First-principles data

crystal; space group; method; remark; E_form [eV/atom]; expt.
CoRu2Cu; P4/mmm; SevenNet-0 (machine-learned potential); -; 0.22; -
monoclinic PbTeF₆; P2₁/c, No. 14; DFT (r2SCAN); -; -2.39; -
Heusler Ni₂ZrAl; -; LAK; -; -0.55; -
cubic Cs₂NaNpF₆; Fm3̄m, No. 225; DFT (r2SCAN); -; -3.40; -
rhombohedral Bi₂S₃; R3̄c, No. 167; r2SCAN+rVV10; -; -0.39; Bi2S3 (bismuthinite, Pnma): formation enthalpy = -143.1 kJ/mol
rhombohedral Ta₂Fe₃Mn; R3̄m, No. 166; MACE-MPA-0 (machine-learned potential); -; -0.21; -
orthorhombic MgCd₃Se₃Te; Pmm2, No. 25; MACE-MPA-0 (machine-learned potential); -; -0.59; -
trigonal CsNi₃ScHf₂Te₆; P31m, No. 157; DFT (r2SCAN); -; -0.97; -
orthorhombic La₃YSb₄; Cmmm, No. 65; hybrid DFT (HSE06); -; -1.48; -
α-Dy₂S₃; -; optB88-vdW; -; -2.26; -
orthorhombic Hf₄ZnN₂; Cmcm, No. 63; r2SCAN+rVV10; -; -1.29; -
rhombohedral Na₄Sc₃VTe₈; R3̄m, No. 166; r2SCAN+rVV10; -; -1.24; -
hexagonal KAuTe; P6₃/mmc, No. 194; DFT (r2SCAN); -; -0.78; -
TlBiO3; Pca21; r2SCAN+rVV10; -; -1.05; -
Ti6Ga3C2; P63/mcm; DFT (r2SCAN); -; -0.63; -
NaAu3SnTe4; P-43m; DFT-PBEsol; -; 0.03; -
hexagonal MgPtGa; P6̄2m, No. 189; DFT (r2SCAN); -; -0.76; -
trigonal Cs₃Pb₂CuCl₉; P3̄m1, No. 164; r2SCAN+rVV10; -; -1.70; -
monoclinic Mg₂Ir₂Zn₃; C2/m, No. 12; DFT (r2SCAN); -; -0.32; -
triclinic C₃₀H₃₆S₄; P1̄, No. 2; r2SCAN+rVV10; -; -0.05; -
L10 TiGa; -; DFT (r2SCAN); -; -0.53; -
triclinic MnAlO₂(BO₃); P1̄, No. 2; r2SCAN+U; -; -2.58; -
orthorhombic HfSnS₃; Pnma, No. 62; r2SCAN+rVV10; -; -1.26; -
Bi3CuO6; P2/m; DFT (r2SCAN); -; -1.09; -
AuPt2Zn; P4/mmm; DFT (r2SCAN); -; -0.28; -
cubic ZrAuZn₂; Fm3̄m, No. 225; rSCAN; -; -0.32; -
Sr2AmO4; Pbam; DFT (r2SCAN); -; -3.08; -
Na3BiCl6; R-3; r2SCAN+rVV10; -; -1.76; -
monoclinic CaAu₃Sb; P2₁/c, No. 14; DFT (r2SCAN); -; -0.48; -
Zr2MoAu; P4/mmm; DFT (r2SCAN); -; -0.36; -
orthorhombic Sc₂AgZn; Pmma, No. 51; optB88-vdW; doubtful: it includes the strain energy of another functional's geometry; -0.39; -
MgNiIn4Al4F30; P-1; r2SCAN+rVV10; -; -3.19; -